First-principles data

Compound  Symmetry  Method  Formation energy from the elements [eV/atom]
Mn$_{2}$Ra$_{2}$Sb$_{2}$O  P6$_{3}$/mmc  r2SCAN+rVV10  -1.30